ZrCrAu8 (P4/m) | r²SCAN | cell volume V 175.4 Å³ | number of formula units Z 1
rock-salt GaTe (Fm-3m) | OFR2 | unit cell volume (8 atoms) 194.1 Å³
Er2Mo3O10(SeO3)2·H2O (P21/m) | r²SCAN | unit-cell volume 669.2 Å³ | number of formula units Z 2 | volume per atom 12.87 Å³
Li3PbGaTe4 (P-43m) | r²SCAN | volume of the conventional unit cell 279.5 Å³ | number of formula units Z 1 | volume per atom 31.06 Å³
Li4AlCr3O8 (P2/m) | r2SCAN+U | unit-cell volume (Z = 1) 136.8 Å³
tetragonal Y5ZnIn4 (P4/mmm) | r²SCAN | volume of the conventional unit cell (10 atoms) 256.7 Å³ | volume per atom 25.67 Å³
AgBaN (P42/mmc) | HSE06 | unit cell volume (6 atoms) 133.6 Å³ | volume per atom 22.27 Å³
orthorhombic TaMoN2 (Pmn21) | PBEsol | cell volume 97.67 Å³ | number of atoms in the cell 8
cubic VMn (Pm-3m) | PBEsol | conventional cell volume 22.83 Å³ | number of atoms in the cell 2
Hf2Sn2PtSe10 (P3m1) | rev-vdW-DF2 | unit cell volume (Z = 1) 372.5 Å³
Rb2NaInBr4 (P2/m) | r²SCAN | unit cell volume 291.8 Å³ | number of formula units Z 1 | volume per atom 36.47 Å³
La2CoO4 (I4/mmm) | SevenNet-l3i5 (machine-learned potential) | volume of the conventional unit cell 194.5 Å³ | number of formula units Z 2